Calculated properties

Within r²SCAN with HSE06 band edges, In on C's site in Si2(CN2)N2 (space group Aea2) (in equilibrium with the phases into which the crystal would decompose) (remark: further charges may be stable) is found to have a formation energy with Fermi level in mid gap of 4.26 eV. Ga₀.₈Ba₀.₂O₁.₄/InAs was studied in r²SCAN (remark: a learned potential made the glass; this method failed its lab check), where its insulator density equals 4.841 g/cm³ and its insulator's optical permittivity equals 3.174. Within r²SCAN+rVV10, tetragonal Ag₂SiTe₄Zn (space group I4̄, no. 82) is found to have an energy above hull of 1 meV/atom, a cohesive energy of 3.05 eV/atom, a density of 5.80 g/cm³ and a formation energy with spin-orbit coupling of -0.188 eV/atom. monoclinic F₄Ni (space group C2/m, no. 12) was studied in r²SCAN+U+rVV10, where its mean Bader charge (Ni) equals 1.48 e and its mean Bader charge (F) equals -0.37 e. Within r²SCAN, Sc7Si2Te2 (space group Imm2) is found to have a largest atomic moment of 0.39 μB, a magnetisation of 0.00 T, a size of the spin polarisation at Fermi level of 0.00 % and a lead of parallel spins over the best other order of -4 meV per magnetic atom. Within r²SCAN, hexagonal BaMo₃Te₃ (space group P6₃/m, no. 176) is found to have an energy of formation of -0.73 eV per atom. monoclinic BrClH₂Na₄O₂ (space group Pm, no. 6) (-3% [010] uniaxial strain, lateral dimensions fixed) was studied in HSE, where its lowest optical phonon at the zone centre (negative if imaginary) equals 66.82 cm⁻¹. tetragonal Ba₂GaGe₃Pd₄ (space group P4̄m2, no. 115) was studied in r²SCAN, where its absorption of a small sphere in water (400 to 700 nm) equals 33 μm²/μm³ and its absorption of a small sphere in water (700 to 1350 nm) equals 4.9 μm²/μm³. Within r²SCAN, Bi2O3 (space group R-3c) is found to have a calculated least direct gap with spin-orbit coupling of 2.75 eV. In experiments on Bi2O3 (β, tetragonal, P-421c), the band gap is 2.58 eV. cubic CoFe₄O₈Zn (space group F4̄3m, no. 216) was studied in r²SCAN+U, where its vibrational free energy (50 K) equals 66 meV/atom, its vibrational free energy (100 K) equals 65 meV/atom, its vibrational free energy (200 K) equals 57 meV/atom, its vibrational free energy (298 K) equals 42 meV/atom, its vibrational free energy (600 K) equals -40 meV/atom and its vibrational free energy (1000 K) equals -204 meV/atom. Within r²SCAN+rVV10, tetragonal CdMg₃Sb₄Sc₄Te₄ (space group P4/mmm, no. 123) is found to have a density of 5.45 g/cm³, an energy above competing phases of 91 meV/atom, a cohesive energy of 3.73 eV/atom and a states at Fermi level of 0.05 per eV per atom. tetragonal PdTa (space group P4/nmm, no. 129) was studied in r²SCAN, where its vibrational free energy (50 K) equals 25 meV/atom, its vibrational free energy (100 K) equals 21 meV/atom, its vibrational free energy (200 K) equals -1 meV/atom, its vibrational free energy (298 K) equals -34 meV/atom, its vibrational free energy (600 K) equals -179 meV/atom and its vibrational free energy (1000 K) equals -431 meV/atom. Within r²SCAN, crystalline Ru3Cu on amorphous HfSiO4 with 7 O/nm² between them (remark: a learned potential made the glass) is found to have a work function of the parted electrode of 5.902 eV and a unrelaxed work of separation of 0.883 J/m². orthorhombic GeKNaO₃ (space group Pna2₁, no. 33) was studied in r²SCAN, where its elastic constant (C11) equals 70.6 GPa, its elastic constant (C12) equals 35.6 GPa, its elastic constant (C13) equals 34.4 GPa, its elastic constant (C22) equals 114 GPa, its elastic constant (C23) equals 31.1 GPa and its elastic constant (C33) equals 75.6 GPa. Within r²SCAN with HSE06 band edges, titanium substituting for gallium in β-Ga₂O₃ (4i site at (0.34, 0, 0.19), under the growth conditions most favorable for the defect) (remark: further charges may be stable) is found to have a formation energy with Fermi level at valence band top (charge +1) of -3.06 eV. Within r²SCAN+U, monoclinic CaFeLaO₆Ta (space group Pc, no. 7) is found to have an energy above hull of 0.0 meV/atom, a density of 6.75 g/cm³ and a formation energy with spin-orbit coupling of -3.161 eV/atom. Within HSE06 + SOC, holes in orthorhombic BaMgS₂ (space group Pmmn, no. 59) is found to have a Seebeck coefficient at 600 K (doping 1e+18 per cm³) of 681 μV/K, a Seebeck coefficient at 600 K (doping 1e+19 per cm³) of 485 μV/K, a Seebeck coefficient at 600 K (doping 1e+20 per cm³) of 307 μV/K and a Seebeck coefficient at 600 K (doping 1e+21 per cm³) of 170 μV/K. monoclinic BaCu₂O₁₀PtSr₂Y₂ (space group Cm, no. 8) was studied in r²SCAN+U, where its net moment equals 0.00 μB per atom. monoclinic F₅MnZn (space group P2₁/c, no. 14) was studied in r²SCAN+U, where its energy above hull equals 34 meV/atom and its density equals 4.15 g/cm³. Within r²SCAN, LaAuGe2 (space group Cmcm) is found to have an electrons per atom (filled shells, Ge 4s) of 1.5, a band centre from the Fermi level (filled shells, Ge 4s) of -8.76 eV, an electrons per atom (filled shells, Ge 4p) of 2.8 and a band centre from the Fermi level (filled shells, Ge 4p) of -3.43 eV. The (21-30) surface of VRu3Ir3 (space group P63/m) was studied in r²SCAN, where its surface energy equals 3.10 J/m². monoclinic GdKO₃Pd (space group C2/m, no. 12) was studied in r²SCAN, where its net moment equals 0.00 μB per atom. Within r²SCAN, trigonal O₆PbRuTe (space group P312, no. 149) (-2% isotropic strain within the (0001) plane) is found to have a largest spin moment on one atom of 1.255 μB, an energy relative to the unstrained cell of 10.26 meV/atom and a mean in-plane stress, positive in tension of -5.781 GPa. Within GGA-PBEsol, monoclinic KSbSe₂ (space group C2/c, no. 15) is found to have a lowest optical phonon at the zone centre (negative if imaginary) of 42.05 cm⁻¹.